Calculated properties

Within r2SCAN meta-GGA, Ba6Nb4O18Sn in No. 166 is found to have an electron effective mass m_n* (density of states) of 5.5 m0, a CB effective density of states at 300 K of 3.2e+20 cm⁻³, an energy difference between the first and second conduction bands of 0.00 eV, a hole effective mass of 4.8 m0, a hole density-of-states effective mass of 8.0 m0 and an effective density of states at the valence band edge at 300 K of 5.6e+20 cm⁻³. Bi4ClO8Ta in No. 123 was studied in r2SCAN meta-GGA, where its electron effective mass m_n* (density of states) equals 0.32 m0, its CB effective density of states at 300 K equals 4.5e+18 cm⁻³, its energy difference between the first and second conduction bands equals 0.60 eV, its hole effective mass equals 1.8 m0, its hole density-of-states effective mass equals 2.7 m0 and its effective density of states at the valence band edge at 300 K equals 1.1e+20 cm⁻³. AgO8S2Se in No. 12 was studied in r²SCAN+rVV10, where its electron effective mass m_n* (density of states) equals 8.3 m0, its CB effective density of states at 300 K equals 6e+20 cm⁻³, its splitting between the lowest CB and the next like-spin CB equals 1.96 eV, its hole effective mass equals 2.6 m0, its hole density-of-states effective mass equals 4.2 m0 and its effective density of states at the valence band edge at 300 K equals 2.1e+20 cm⁻³. Within r²SCAN+U+rVV10, Br2I4Tl2V in No. 12 is found to have an electron effective mass m_n* (density of states) of 3.1 m0, a CB effective density of states at 300 K of 1.4e+20 cm⁻³, a splitting between the lowest CB and the next like-spin CB of 0.00 eV, an energy offset to the CBM of the other spin channel of 1.22 eV, a hole effective mass of 1.2 m0 and a hole density-of-states effective mass of 1.9 m0. Within r2SCAN meta-GGA, Cu3PSe4 in No. 121 is found to have an electron effective mass m_n* (density of states) of 0.64 m0, a CB effective density of states at 300 K of 1.3e+19 cm⁻³, an energy difference between the first and second conduction bands of 0.90 eV, a hole effective mass of 0.55 m0, a hole density-of-states effective mass of 1.5 m0 and an effective density of states at the valence band edge at 300 K of 4.7e+19 cm⁻³. Within r²SCAN+U, CeLiO12P4 in No. 15 is found to have an electron effective mass m_n* (density of states) of 28 m0, a CB effective density of states at 300 K of 3.7e+21 cm⁻³, a splitting between the lowest CB and the next like-spin CB of 0.00 eV, an energy offset to the CBM of the other spin channel of 0.90 eV, a hole density-of-states effective mass of 23 m0 and an effective density of states at the valence band edge at 300 K of 2.9e+21 cm⁻³. Within r2SCAN meta-GGA, Cu3InS4Ti in No. 11 is found to have an electron effective mass m_n* (density of states) of 3.0 m0, a CB effective density of states at 300 K of 1.3e+20 cm⁻³, an energy difference between the first and second conduction bands of 0.01 eV, a hole effective mass of 1.3 m0, a hole density-of-states effective mass of 2.5 m0 and an effective density of states at the valence band edge at 300 K of 9.8e+19 cm⁻³. Within r2SCAN meta-GGA, MgGaBO4 in Cmcm is found to have an electron effective mass m_n* (density of states) of 0.42 m0, a CB effective density of states at 300 K of 6.7e+18 cm⁻³, an energy difference between the first and second conduction bands of 1.86 eV, a hole effective mass of 2.0 m0, a hole density-of-states effective mass of 2.9 m0 and an effective density of states at the valence band edge at 300 K of 1.2e+20 cm⁻³. Within r²SCAN+U, FeO12P4 in No. 62 is found to have an electron effective mass m_n* (density of states) of 19 m0, a CB effective density of states at 300 K of 2e+21 cm⁻³, a splitting between the lowest CB and the next like-spin CB of 0.00 eV, a hole effective mass of 12 m0, a hole density-of-states effective mass of 7.9 m0 and an effective density of states at the valence band edge at 300 K of 5.6e+20 cm⁻³. Within r2SCAN meta-GGA, AmK2O12P4 in No. 82 is found to have an electron effective mass m_n* (density of states) of 0.33 m0, a CB effective density of states at 300 K of 4.7e+18 cm⁻³, a splitting between the lowest CB and the next like-spin CB of 1.40 eV, an energy offset to the CBM of the other spin channel of 0.10 eV, a hole density-of-states effective mass of 22 m0 and an effective density of states at the valence band edge at 300 K of 2.5e+21 cm⁻³. Within r²SCAN+rVV10, C6H4N2O2S in No. 14 is found to have an electron effective mass m_n* (density of states) of 11 m0, a CB effective density of states at 300 K of 9.3e+20 cm⁻³, an energy difference between the first and second conduction bands of 0.00 eV, a hole effective mass of 5.6 m0, a hole density-of-states effective mass of 5.5 m0 and an effective density of states at the valence band edge at 300 K of 3.2e+20 cm⁻³. Within r²SCAN+rVV10, C20H14Cl2N2 in No. 2 is found to have an electron effective mass m_n* (density of states) of 7.9 m0, a CB effective density of states at 300 K of 5.5e+20 cm⁻³, an energy difference between the first and second conduction bands of 0.01 eV, a hole effective mass of 10 m0, a hole density-of-states effective mass of 7.6 m0 and an effective density of states at the valence band edge at 300 K of 5.2e+20 cm⁻³. Within r²SCAN+rVV10, SnS in Fddd is found to have an electron effective mass m_n* (density of states) of 0.96 m0, a CB effective density of states at 300 K of 2.3e+19 cm⁻³, an energy difference between the first and second conduction bands of 0.00 eV, a hole effective mass of 0.23 m0, a hole density-of-states effective mass of 0.46 m0 and an effective density of states at the valence band edge at 300 K of 7.8e+18 cm⁻³. Measurements on SnS (orthorhombic, Pnma) find a hole mass of 0.95 m_e (density-of-states). C6H12O12·2H2O in No. 2 was studied in r²SCAN+rVV10, where its electron effective mass m_n* (density of states) equals 0.72 m0, its CB effective density of states at 300 K equals 1.5e+19 cm⁻³, its energy difference between the first and second conduction bands equals 1.54 eV, its hole effective mass equals 2.0 m0, its hole density-of-states effective mass equals 2.1 m0 and its effective density of states at the valence band edge at 300 K equals 7.5e+19 cm⁻³. Within r2SCAN meta-GGA, AlF6TlZn in No. 74 is found to have an electron effective mass m_n* (density of states) of 2.7 m0, a CB effective density of states at 300 K of 1.1e+20 cm⁻³, an energy difference between the first and second conduction bands of 0.48 eV, a hole effective mass of 3.7 m0, a hole density-of-states effective mass of 4.4 m0 and an effective density of states at the valence band edge at 300 K of 2.4e+20 cm⁻³. Within r2SCAN meta-GGA, B2BaHg2O6 in No. 2 is found to have an electron effective mass m_n* (density of states) of 0.79 m0, a CB effective density of states at 300 K of 1.8e+19 cm⁻³, an energy difference between the first and second conduction bands of 2.69 eV, a hole effective mass of 2.8 m0, a hole density-of-states effective mass of 5.5 m0 and an effective density of states at the valence band edge at 300 K of 3.2e+20 cm⁻³. Ca2F6Hg in No. 71 was studied in r2SCAN meta-GGA, where its electron effective mass m_n* (density of states) equals 0.72 m0, its CB effective density of states at 300 K equals 1.5e+19 cm⁻³, its energy difference between the first and second conduction bands equals 4.59 eV, its hole effective mass equals 4.0 m0, its hole density-of-states effective mass equals 6.3 m0 and its effective density of states at the valence band edge at 300 K equals 4e+20 cm⁻³. KSe3YZn in No. 63 was studied in r²SCAN+rVV10, where its electron effective mass m_n* (density of states) equals 0.79 m0, its CB effective density of states at 300 K equals 1.8e+19 cm⁻³, its energy difference between the first and second conduction bands equals 0.23 eV, its hole effective mass equals 0.66 m0, its hole density-of-states effective mass equals 1.1 m0 and its effective density of states at the valence band edge at 300 K equals 3e+19 cm⁻³. C8H8O4W in No. 41 was studied in r²SCAN+rVV10, where its electron effective mass m_n* (density of states) equals 3.9 m0, its CB effective density of states at 300 K equals 1.9e+20 cm⁻³, its energy difference between the first and second conduction bands equals 0.00 eV, its hole effective mass equals 8.4 m0, its hole density-of-states effective mass equals 9.0 m0 and its effective density of states at the valence band edge at 300 K equals 6.8e+20 cm⁻³. Within r²SCAN+rVV10, Mg3HgBr8 in R-3m is found to have an electron effective mass m_n* (density of states) of 0.37 m0, a CB effective density of states at 300 K of 5.7e+18 cm⁻³, an energy difference between the first and second conduction bands of 2.57 eV, a hole effective mass of 1.6 m0, a hole density-of-states effective mass of 6.3 m0 and an effective density of states at the valence band edge at 300 K of 3.9e+20 cm⁻³. CdCs4F12Mg3 in No. 166 was studied in r2SCAN meta-GGA, where its electron effective mass m_n* (density of states) equals 0.78 m0, its CB effective density of states at 300 K equals 1.7e+19 cm⁻³, its energy difference between the first and second conduction bands equals 2.25 eV, its hole effective mass equals 18 m0, its hole density-of-states effective mass equals 22 m0 and its effective density of states at the valence band edge at 300 K equals 2.6e+21 cm⁻³. Ag3Br2I in No. 44 was studied in r²SCAN+rVV10, where its electron effective mass m_n* (density of states) equals 0.22 m0, its CB effective density of states at 300 K equals 2.6e+18 cm⁻³, its energy difference between the first and second conduction bands equals 3.03 eV, its hole effective mass equals 1.2 m0, its hole density-of-states effective mass equals 2.2 m0 and its effective density of states at the valence band edge at 300 K equals 8.3e+19 cm⁻³. Within r²SCAN+U+rVV10, Br9Cr2NaRb3 in No. 164 is found to have an electron effective mass m_n* (density of states) of 0.50 m0, a CB effective density of states at 300 K of 9e+18 cm⁻³, a splitting between the lowest CB and the next like-spin CB of 0.20 eV, an energy offset to the CBM of the other spin channel of 2.36 eV, a hole effective mass of 2.1 m0 and a hole density-of-states effective mass of 3.7 m0. Within r²SCAN+rVV10, Cl8CsRb2Tc in No. 10 is found to have an electron effective mass m_n* (density of states) of 4.5 m0, a CB effective density of states at 300 K of 2.4e+20 cm⁻³, a splitting between the lowest CB and the next like-spin CB of 0.86 eV, a hole effective mass of 0.31 m0, a hole density-of-states effective mass of 4.3 m0 and an effective density of states at the valence band edge at 300 K of 2.2e+20 cm⁻³.